Simulation summary

Compound, Space group, Functional, Remark, Result
CsGaP, Immm, GGA-PBEsol, -, cell volume V 378.8 Å³; number of atoms in the cell 12
NaGeTaO5, C2/c, r²SCAN, -, cell volume V 410.9 Å³; number of atoms in the cell 32
KLi2VS4, Ama2, r²SCAN+rVV10, -, cell volume V 766.7 Å³; number of formula units Z 4
Ca2AgPb, Amm2, GGA-PBEsol, -, cell volume V 219.6 Å³; number of formula units Z 2; volume per atom 27.45 Å³
HfSnO4, P4/mmm, r²SCAN, -, cell volume V 64.78 Å³; number of atoms in the cell 6
Zn2InPN4, I-4, PET-OMAD-S (machine-learned potential), -, cell volume V 184.4 Å³; number of atoms in the cell 16
InAl2P3, P3m1, GFN1-xTB (tight binding), -, cell volume V 138.6 Å³; number of atoms in the cell 6
MgCuP, P63mc, r²SCAN+rVV10, -, cell volume V (6 atoms) 88.26 Å³
CaBi2O4, C2/m, r²SCAN+rVV10, -, cell volume V 469.3 Å³; number of atoms in the cell 28
Li3LuBi2, I-42d, r²SCAN, -, cell volume V 649.2 Å³; number of atoms in the cell 24; volume per atom 27.05 Å³
CsRbO2Cl, Cm, SevenNet-0 (machine-learned potential), -, cell volume V (10 atoms) 311.3 Å³
Th2Zn, I4/mcm, r²SCAN, -, cell volume V 322.9 Å³; number of formula units Z 4
Na2TiO3, C2/c, r²SCAN, -, cell volume V 317.8 Å³; number of atoms in the cell 24
Cr2MoO9, Cmmm, GGA-PBEsol, -, cell volume V (Z = 2) 318.6 Å³
V3S4 (trivanadium tetrasulfide), C2/m, GGA-PBEsol, -, cell volume V (14 atoms) 205.4 Å³
ScInZr2B4, Cmmm, HSE, -, cell volume V (16 atoms) 234.5 Å³; volume per atom 14.66 Å³
MoNbO4, Cmmm, MACE-MPA-0 (machine-learned potential), doubtful: it relaxed to a cell whose proportions differ from the given one's by over 8%, cell volume V 150.9 Å³; number of formula units Z 2; volume per atom 12.58 Å³
YRh6P4, P-6m2, r²SCAN, -, cell volume V 155.8 Å³; number of atoms in the cell 11; volume per atom 14.16 Å³
Al2STe2, Imm2, PET-OMAD-S (machine-learned potential), -, cell volume V 281.5 Å³; number of atoms in the cell 10
GeSi2C2, R3m, DFT-LDA, -, "cell volume V (hexagonal axes, 30 atoms) 365.8 Å³; volume per atom 12.19 Å³"
MgBeSe2, I-42d, DFT-LDA, -, cell volume V 326.5 Å³; number of formula units Z 4
BaFe2S3, Cmcm, PET-OMat-S (machine-learned potential), -, cell volume V 504.5 Å³; number of atoms in the cell 24
MAX-phase Ti2AlN, -, HSEsol, -, cell volume V 101.1 Å³; number of formula units Z 2
Ag2CdSiTe4, I-4, HSE, -, cell volume V 507.8 Å³; number of atoms in the cell 16
Ba2CuSi2O7, P-421m, r²SCAN+rVV10, -, cell volume V 362.2 Å³; number of formula units Z 2
InAlP2, P-4m2, r²SCAN, -, cell volume V 91.84 Å³; number of formula units Z 1
SbB3S6, Cc, r²SCAN, -, cell volume V (40 atoms) 1150 Å³
PaO(IO4), Pna21, r²SCAN, -, cell volume V (Z = 4) 385.0 Å³
NiAgGa4, P4/mmm, r²SCAN, -, cell volume V (Z = 1) 100.7 Å³
MoCu4, I4/m, GGA-PBEsol, -, cell volume V (Z = 2) 122.7 Å³
Hf4GaPbAs6, I-42m, GGA-PBEsol, -, cell volume V (Z = 2) 460.4 Å³; volume per atom 19.18 Å³
CaAgGe, Pnma, r²SCAN, -, cell volume V (Z = 4) 258.2 Å³; volume per atom 21.52 Å³